Calculated properties

compound & symmetry & system & method & remark & result \\
\hline
Zr5Sb3 & Pnma & (010) surface, ending in Sb over Zr & r2SCAN & - & tensile surface stress averaged over directions 1.6 N/m \\
orthorhombic ordered Hf$_{0.5}$Ti$_{0.5}$B$_{2}$ & Immm & - & r2SCAN & - & colour CIELAB (L*) 78; colour CIELAB (a*) -1; colour CIELAB (b*) 4; colour CIELAB (C*) 5 \\
a-Si$_{0.75}$N$_{0.25}$ (density 2.549 g/cm³) & - & - & r²SCAN+rVV10 & a learned potential made the glass & Cahill-Pohl minimum thermal conductivity at 300 K 1.2 W/(m K); Cahill-Pohl minimum thermal conductivity at high temperature 1.6 W/(m K); longitudinal speed of sound 8.34 km/s; transverse speed of sound 4.76 km/s \\
orthorhombic Ca$_{2}$NiIrSn$_{2}$ & Ibam & - & r2SCAN & - & field gradient Vzz (Ca) -0.81 ×10²¹ V/m²; field gradient's asymmetry (Ca) 0.61; quadrupole coupling size (Ca) 0.796 MHz; highest NQR line (Ca) 0.164 MHz; field gradient Vzz (Ni) 3.26 ×10²¹ V/m² \\
(010) monoclinic Y$_{3}$Au$_{4}$Ga$_{2}$ surface & C2/m & 9.0-Å-thick slab & HSE06 & - & work function 3.98 eV \\
orthorhombic ZrAgB & Cmcm & - & r2SCAN & - & colour CIELAB (L*) 73; colour CIELAB (a*) 2; colour CIELAB (b*) 0.00; colour CIELAB (C*) 2 \\
monoclinic In$_{5}$GaAsPSb$_{4}$ & Cm & [100] axis strained uniaxially by -0.5% & r2SCAN & - & lattice constant a 19.27 Å; lattice constant b 4.464 Å; lattice constant c 8.952 Å; density 5.481 g/cm³; mean distance to the nearest neighbour 2.645 Å; shortest distance from Sb to its first shell of neighbours 2.655 Å \\
Rh4Zn2GaGe & P4/mmm & - & r2SCAN & - & electrons per atom (filled shells, Rh 4d) 8.6; band centre from the Fermi level (filled shells, Rh 4d) -2.85 eV; electrons per atom (filled shells, Zn 3d) 10; band centre from the Fermi level (filled shells, Zn 3d) -7.59 eV; electrons per atom (filled shells, Ga 4s) 1.2; band centre from the Fermi level (filled shells, Ga 4s) -7.85 eV \\
Ti5Fe4Al & P4/mmm & - & r2SCAN & - & plasma frequency 3.63 eV; rms Fermi velocity 3.55 ×10⁵ m/s; resistivity times mean free path 15.7 ×10⁻¹⁶ Ω m²; lowest plasma frequency 2.36 eV; highest plasma frequency 4.12 eV; resistivity times mean free path along best axis 12.6 ×10⁻¹⁶ Ω m² \\
amorphous Fe56B25Zr19 & - & - & r2SCAN & a learned potential made the glass & density 6.986 g/cm³; formation energy -0.092 eV/atom \\
rhombohedral Y$_{2}$MnCo$_{3}$ & R-3m & - & r2SCAN & - & net moment 1.07 μB/atom \\
trigonal SrMn(PO$_{4}$)$_{2}$ & P-3 & - & r²SCAN+U & - & other spins edge below the valence band top 0.05 eV; other spins edge above the conduction band bottom 0.70 eV \\
rhombohedral GeHfO$_{3}$ & R3m & - & PBEsol & - & hole mass (harmonic mean over directions) 1.360 m_e \\
trigonal ordered RuSi$_{0.5}$Ge$_{0.5}$ & P3m1 & - & optPBE-vdW & - & volume 13.5 Å³/atom \\
Rb2CuCoCl6 & C2/m & - & r²SCAN+U & - & quadrupole coupling size (Cu) 62.9 MHz; highest NQR line (Cu) 31.5 MHz; field gradient Vzz (Co) 8.47 ×10²¹ V/m²; field gradient's asymmetry (Co) 0.31; quadrupole coupling size (Co) 86.0 MHz; highest NQR line (Co) 18.2 MHz \\
Na2Cr3Cl8 & C2/m & - & r²SCAN+U+rVV10 shifted to the HSE06 gap & - & refractive index at 589 nm (at 40° from c) 1.70; refractive index at 589 nm (at 25° from a) 1.75; refractive index at 589 nm (along b) 1.77 \\
Hf3ZrO8 & P-1 & Hf vacancy, site 2i at 0.22 0.21 0.48 & r²SCAN with HSE06 band edges & further charges may be stable & zero phonon line (electron capture at charge -3) 3.56 eV; relaxation energy (electron capture at charge -3) 1.47 eV; mean phonon energy (electron capture at charge -3) 57 meV; lower bound on the Huang Rhys factor (electron capture at charge -3) 25.9; classical barrier to nonradiative capture (electron capture at charge -3) 0.75 eV; emission peak if radiative (electron capture at charge -3) 2.09 eV \\
monoclinic Ge(SO$_{4}$)$_{2}$·2H$_{2}$O & P2$_{1}$/c & - & r²SCAN+rVV10 & - & electrons per atom (filled shells, Ge 4s) 0.6; band centre from the valence band top (filled shells, Ge 4s) -10.10 eV; electrons per atom (filled shells, Ge 4p) 1.1; band centre from the valence band top (filled shells, Ge 4p) -7.03 eV; electrons per atom (filled shells, H 1s) 0.4; band centre from the valence band top (filled shells, H 1s) -7.52 eV \\
orthorhombic La$_{4}$NiSn$_{8}$ & Pmm2 & Sn-119 Mossbauer data & r2SCAN & - & mean isomer shift against CaSnO3 or SnO2 2.12 mm/s \\
B3PAsSb & P3m1 & at 4 GPa & sX-LDA & - & calculated smallest direct gap 2.256 eV \\
(010) triclinic Mn$_{4}$Al$_{11}$ surface & - & terminated by half a plane of Al, with Al and Mn beneath & r2SCAN & - & tensile surface stress averaged over directions 0.0 N/m \\
In2AlBAs4 & Amm2 & - & TPSSh & - & volume 23.1 Å³/atom \\
(10-11) NbMn$_{2}$ Laves phase surface & - & terminated by half a plane of Mn, with 2 Mn beneath & r2SCAN & - & surface energy 2.43 J/m2 \\
tetragonal ZnIn$_{2}$SiAs$_{4}$ & I-42m & - & AFQMC on cohesion (with the RPA's size correction) & - & cohesive energy by AFQMC 3.168 eV per atom; share of the cohesive energy that comes from correlation 51 % \\
orthorhombic CoPd$_{2}$TlH & Pmmm & - & r2SCAN & - & calculated band gap 0.00 eV \\
tetragonal FeSnSbO$_{6}$ & P4$_{2}$nm & - & r²SCAN+U shifted to the HSE06 gap & - & refractive index at long wavelengths 2.03; electronic permittivity 4.12; refractive index at 589 nm 2.09; birefringence at long wavelengths 0.098; birefringence at 589 nm 0.100; Abbe number 24 \\
LaOS(110) [Cmce] on a Sr$_{2}$PdO$_{3}$(001) [Immm] substrate & - & - & r²SCAN+rVV10 & - & work of separation 0.83 J/m²; shortest distance across 2.31 Å; interface dipole 0.68 eV \\
orthorhombic Si$_{2}$Ge$_{3}$C & Imm2 & - & GFN1-xTB (tight binding) & - & lowest optical phonon at the zone centre (negative if imaginary) 72.81 cm⁻¹ \\
Au3SnP7 & P21/m & - & r²SCAN + SOC & The undoped crystal's own electrons and holes change the coefficient by 10 μV/K or more up to 10¹⁹ per cm³ at 300 K, up to 10²⁰ at 600 K and up to 10²⁰ at 900 K, and the second set's often at heavier doping and lower temperature too. Those values, of which some even have their sign reversed, hang on the gap, and on giving electrons and holes the same relaxation time. r2SCAN usually makes a gap too narrow. HSE06 gives these bands a gap of 0.47 eV & undoped conductivity over relaxation time (best conducting, 300 K) 0.26 ×10¹⁸ per Ω m s; undoped conductivity over relaxation time (best conducting, 600 K) 2.3 ×10¹⁸ per Ω m s; undoped conductivity over relaxation time (best conducting, 900 K) 5.8 ×10¹⁸ per Ω m s; undoped conductivity over relaxation time (second, 300 K) 0.26 ×10¹⁸ per Ω m s; undoped conductivity over relaxation time (second, 600 K) 2.2 ×10¹⁸ per Ω m s; undoped conductivity over relaxation time (second, 900 K) 5.2 ×10¹⁸ per Ω m s \\
AgAsO3 & R-3 & - & r2SCAN & - & field gradient Vzz (Ag) -3.48 ×10²¹ V/m²; field gradient's asymmetry (Ag) 0.00; field gradient Vzz (As) 1.37 ×10²¹ V/m²; field gradient's asymmetry (As) 0.00; quadrupole coupling size (As) 10.3 MHz; highest NQR line (As) 5.15 MHz \\
tetragonal dysprosium vanadate (DyVO$_{4}$) & P4/nbm & - & r2SCAN & 4f moments left out & net moment 0.00 μB/atom \\
cadmium sulfide (10-10) [P6$_{3}$mc] on a magnesium silicide (110) [Fm-3m] substrate & - & - & r²SCAN+rVV10 & - & work of separation 0.80 J/m²; shortest distance across 2.23 Å; interface dipole 0.96 eV \\